Computed values

r2SCAN meta-GGA gives Sn<sub>11</sub>RhO<sub>24</sub> (space group #47) a unit cell volume (Z = 1) of 430.6 Å³.
r2SCAN meta-GGA gives ZrN (space group #189) a unit cell volume (Z = 3) of 79.19 Å³ and a volume per atom of 13.20 Å³.
r²SCAN+rVV10 predicts that Cs<sub>3</sub>As<sub>2</sub>S<sub>4</sub> (space group #15) has a unit cell volume of 1225 Å³ and a number of formula units Z of 4.
r2SCAN meta-GGA predicts that Ag<sub>3</sub>PSe<sub>4</sub> (space group #31) has a unit cell volume of 390.1 Å³ and a number of atoms in the cell of 16.
DFT-LDA predicts that Co<sub>8</sub>Ta<sub>3</sub>Mo (space group #156) has a unit cell volume of 141.2 Å³ and a number of formula units Z of 1.
DFT (PBEsol) gives ZnO (space group #216) a unit cell volume (8 atoms) of 94.04 Å³.
r²SCAN+U predicts that Co<sub>3</sub>Mg<sub>2</sub>O<sub>8</sub> (space group #186) has a unit cell volume of 255.1 Å³, a number of formula units Z of 2 and a volume per atom of 9.810 Å³.
r2SCAN meta-GGA predicts that HfAg<sub>2</sub>Se<sub>3</sub> (space group #12) has a unit cell volume (Z = 4) of 572.7 Å³.
r²SCAN+rVV10 gives Sn<sub>3</sub>GaF<sub>9</sub> (space group #148) a unit cell volume (hexagonal axes, 78 atoms) of 1255 Å³ and a volume per atom of 16.09 Å³.
r2SCAN meta-GGA predicts that ZnPdNiSc (space group #216) has a unit cell volume (Z = 4) of 234.4 Å³ and a volume per atom of 14.65 Å³.
r²SCAN+U gives Nb2VO5 (space group C2/m) a unit cell volume (Z = 4) of 378.9 Å³ and a volume per atom of 11.84 Å³.
r²SCAN+U gives SrZnNiO3 (space group Pmc21) a unit cell volume (72 atoms) of 873.4 Å³ and a volume per atom of 12.13 Å³.
rev-vdW-DF2 predicts that SnAg<sub>2</sub>STe<sub>2</sub> (space group #156) has a unit cell volume of 150.9 Å³, a number of formula units Z of 1 and a volume per atom of 25.15 Å³.
vdW-DF-C09 gives In<sub>2</sub>SeS (space group #187) a unit cell volume of 220.5 Å³ and a number of formula units Z of 2.
EAM (force field) gives Au<sub>3</sub>Ni (space group #123) a unit cell volume of 62.12 Å³ and a number of atoms in the cell of 4.
r2SCAN meta-GGA predicts that trigonal Ti<sub>5</sub>Na<sub>4</sub>O<sub>12</sub> has a unit cell volume of 233.3 Å³ and a number of formula units Z of 1.
HISS predicts that In<sub>3</sub>Cd<sub>3</sub>P<sub>3</sub>SeS<sub>2</sub> (space group #8) has a unit cell volume (24 atoms) of 615.6 Å³.
r2SCAN meta-GGA gives In<sub>3</sub>AsO<sub>7</sub> (space group #20) a unit cell volume of 500.3 Å³ and a number of formula units Z of 4.
r²SCAN+rVV10 predicts that TaO<sub>2</sub>Br (space group #63) has a unit cell volume (Z = 4) of 273.6 Å³.
MACE-MPA-0 (machine-learned potential) gives Mg<sub>3</sub>CdTe<sub>4</sub> (space group #25) a unit cell volume of 280.0 Å³ and a number of formula units Z of 1.
r2SCAN meta-GGA gives AlSiCN (space group #31) a unit cell volume of 83.12 Å³, a number of formula units Z of 2 and a volume per atom of 10.39 Å³.
r2SCAN meta-GGA predicts that Ru<sub>4</sub>VSi<sub>3</sub> (space group #229) has a unit cell volume of 200.6 Å³ and a number of formula units Z of 2.
PET-OMAD-S (machine-learned potential) predicts that PdSnTe<sub>3</sub>Se (space group #156) has a unit cell volume (Z = 1) of 151.6 Å³.
DFT (PBEsol) predicts that MoTiN<sub>2</sub> (space group #187) has a unit cell volume (Z = 1) of 44.56 Å³.
PET-MAD-S 1.6+D3(BJ) (machine-learned potential) gives Cd<sub>2</sub>SeTe (space group #115) a unit cell volume of 125.6 Å³ and a number of atoms in the cell of 4.
SevenNet-l3i5+D3(BJ) (machine-learned potential) gives YSc<sub>3</sub>O<sub>6</sub> (space group #148) a unit cell volume (hexagonal axes) of 769.4 Å³ and a number of atoms in the cell of 60.
DFT (PBEsol) predicts that AuRb<sub>3</sub>Cl<sub>2</sub> (space group #71) has a unit cell volume of 442.0 Å³ and a number of atoms in the cell of 12.
r²SCAN+U+rVV10 predicts that WMnI<sub>5</sub> (space group #67) has a unit cell volume (28 atoms) of 1119 Å³.
r²SCAN+rVV10 predicts that PbTl<sub>2</sub>S<sub>2</sub> (space group #166) has a unit cell volume (hexagonal axes, Z = 3) of 425.4 Å³ and a volume per atom of 28.36 Å³.
r2SCAN meta-GGA predicts that IrSnSe (space group #14) has a unit cell volume of 244.4 Å³ and a number of formula units Z of 4.
r2SCAN meta-GGA predicts that VNbO<sub>4</sub> (space group #109) has a unit cell volume (Z = 4) of 264.5 Å³.
r²SCAN+D4 predicts that ThZrSb2Te2 (space group Imm2) has a unit cell volume (12 atoms) of 348.0 Å³.